Task: estimate the r2SCAN result for AsCrOSi in P4/nmm.
Answer: energy above hull 684 meV/atom, cohesive energy 4.13 eV/atom, states at Fermi level 0.13 per eV per atom, unenhanced Sommerfeld coefficient 1.20 mJ/(mol K²) and density 3.97 g/cm³

Q: What does r2SCAN give for YPd3Al9 in R32?
A: The energy above hull is 0.0 meV/atom, the cohesive energy is 4.41 eV/atom, the states at Fermi level is 0.16 per eV per atom, the unenhanced Sommerfeld coefficient is 4.8 mJ/(mol K²) and the density is 4.75 g/cm³.

Task: estimate the r2SCAN result for O₃RbRhSr in C2/m.
Answer: energy above hull 21 meV/atom, cohesive energy 4.53 eV/atom, states at Fermi level 0.29 per eV per atom, unenhanced Sommerfeld coefficient 4.14 mJ/(mol K²) and density 5.29 g/cm³

Task: estimate the r2SCAN result for BLa₂Li₂Rh₄ in I4/mmm.
Answer: energy above hull 0.0 meV/atom, cohesive energy 4.94 eV/atom, states at Fermi level 0.21 per eV per atom, unenhanced Sommerfeld coefficient 4.41 mJ/(mol K²) and density 7.96 g/cm³

Q: What does r2SCAN give for Ag₂Ga₂In in C2/m?
A: The energy above hull is 92 meV/atom, the cohesive energy is 2.71 eV/atom, the states at Fermi level is 0.31 per eV per atom, the unenhanced Sommerfeld coefficient is 3.70 mJ/(mol K²) and the density is 7.65 g/cm³.

Task: estimate the r2SCAN result for Cu₂NbNi₉ in P4/mmm.
Answer: energy above hull 40 meV/atom, cohesive energy 4.73 eV/atom, states at Fermi level 0.73 per eV per atom, unenhanced Sommerfeld coefficient 20.6 mJ/(mol K²) and density 9.28 g/cm³

Q: What does r2SCAN give for AlNiPd₂ in Fm3̄m?
A: The energy above hull is 91 meV/atom, the cohesive energy is 4.64 eV/atom, the states at Fermi level is 0.58 per eV per atom, the unenhanced Sommerfeld coefficient is 5.44 mJ/(mol K²) and the density is 9.29 g/cm³.

Task: estimate the r2SCAN result for Ce₄In₂₁Pd₁₀ in C2/m.
Answer: energy above hull 0.0 meV/atom, cohesive energy 3.69 eV/atom, states at Fermi level 0.34 per eV per atom, unenhanced Sommerfeld coefficient 28.4 mJ/(mol K²) and density 8.89 g/cm³

Q: What does r²SCAN+U give for Cu₆NbO₈ in F222?
A: The energy above hull is 138 meV/atom, the states at Fermi level is 0.05 per eV per atom, the unenhanced Sommerfeld coefficient is 1.8 mJ/(mol K²) and the density is 5.24 g/cm³.

Task: estimate the r2SCAN result for Ag₂Al₃Ga₃ in C2/m.
Answer: energy above hull 145 meV/atom, cohesive energy 3.01 eV/atom, states at Fermi level 0.32 per eV per atom, unenhanced Sommerfeld coefficient 6.00 mJ/(mol K²) and density 6.04 g/cm³

Task: estimate the r2SCAN result for Sr3Au2Si4 in C2/m.
Answer: energy above hull 27 meV/atom, cohesive energy 4.11 eV/atom, states at Fermi level 0.39 per eV per atom, unenhanced Sommerfeld coefficient 8.28 mJ/(mol K²), density 5.91 g/cm³ and formation energy with spin-orbit coupling -0.694 eV/atom

Q: What does r2SCAN give for NbRhTa₂ in P4₂/mmc?
A: The energy above hull is 0.0 meV/atom, the cohesive energy is 7.30 eV/atom, the states at Fermi level is 0.44 per eV per atom, the unenhanced Sommerfeld coefficient is 4.12 mJ/(mol K²), the density is 13.63 g/cm³ and the formation energy with spin-orbit coupling is -0.352 eV/atom.

Q: What does r2SCAN give for La₅S₆Y in C2/m?
A: The energy above hull is 8 meV/atom, the cohesive energy is 5.86 eV/atom, the states at Fermi level is 0.59 per eV per atom, the unenhanced Sommerfeld coefficient is 16.6 mJ/(mol K²) and the density is 5.45 g/cm³.

Task: estimate the r2SCAN result for Al₅CaNiPd in Imm2.
Answer: energy above hull 47 meV/atom, cohesive energy 4.17 eV/atom, states at Fermi level 0.31 per eV per atom, unenhanced Sommerfeld coefficient 5.76 mJ/(mol K²) and density 4.05 g/cm³

Q: What does r2SCAN give for Ag₄Ba₂In₃Sn in P4̄m2?
A: The energy above hull is 48 meV/atom, the cohesive energy is 2.96 eV/atom, the states at Fermi level is 0.54 per eV per atom, the unenhanced Sommerfeld coefficient is 12.8 mJ/(mol K²), the density is 7.19 g/cm³ and the formation energy with spin-orbit coupling is -0.364 eV/atom.

Task: estimate the r2SCAN result for InRh₄VZn₂ in P4/mmm.
Answer: energy above hull 17 meV/atom, cohesive energy 4.48 eV/atom, states at Fermi level 0.32 per eV per atom, unenhanced Sommerfeld coefficient 6.00 mJ/(mol K²) and density 10.41 g/cm³

Task: estimate the r2SCAN result for Co₅Pt₆Rh in Immm.
Answer: energy above hull 0.0 meV/atom, cohesive energy 5.39 eV/atom, states at Fermi level 0.50 per eV per atom, unenhanced Sommerfeld coefficient 14.3 mJ/(mol K²), density 15.85 g/cm³ and formation energy with spin-orbit coupling -0.118 eV/atom

Task: estimate the r2SCAN result for Cu₃Zn in I4/mmm.
Answer: energy above hull 0.0 meV/atom, cohesive energy 3.36 eV/atom, states at Fermi level 0.27 per eV per atom, unenhanced Sommerfeld coefficient 2.60 mJ/(mol K²) and density 8.92 g/cm³

Task: estimate the r2SCAN result for Fe₄ScW in F4̄3m.
Answer: energy above hull 155 meV/atom, cohesive energy 5.04 eV/atom, states at Fermi level 0.76 per eV per atom, unenhanced Sommerfeld coefficient 10.80 mJ/(mol K²), density 9.25 g/cm³ and formation energy with spin-orbit coupling 0.073 eV/atom

Task: estimate the r2SCAN result for GaS₂Sn in I4/mcm.
Answer: energy above hull 116 meV/atom, cohesive energy 3.53 eV/atom, states at Fermi level 0.26 per eV per atom, unenhanced Sommerfeld coefficient 2.44 mJ/(mol K²), density 4.36 g/cm³ and formation energy with spin-orbit coupling -0.527 eV/atom

Task: estimate the r2SCAN result for CuRhZn₃ in Cmcm.
Answer: energy above hull 62 meV/atom, cohesive energy 3.01 eV/atom, states at Fermi level 0.25 per eV per atom, unenhanced Sommerfeld coefficient 3.00 mJ/(mol K²) and density 9.13 g/cm³

Task: estimate the r2SCAN result for Ag₁₅InMg₄ in P4/mmm.
Answer: energy above hull 5 meV/atom, cohesive energy 2.72 eV/atom, states at Fermi level 0.29 per eV per atom, unenhanced Sommerfeld coefficient 13.6 mJ/(mol K²) and density 8.61 g/cm³

Task: estimate the r2SCAN result for Ga₂VZr₆ in P6̄2m.
Answer: energy above hull 63 meV/atom, cohesive energy 5.23 eV/atom, states at Fermi level 0.85 per eV per atom, unenhanced Sommerfeld coefficient 18.09 mJ/(mol K²) and density 6.56 g/cm³

Task: estimate the r2SCAN result for Cu₉HfIn₂ in R3̄m.
Answer: energy above hull 38 meV/atom, cohesive energy 3.91 eV/atom, states at Fermi level 0.50 per eV per atom, unenhanced Sommerfeld coefficient 14.2 mJ/(mol K²), density 9.74 g/cm³ and formation energy with spin-orbit coupling -0.058 eV/atom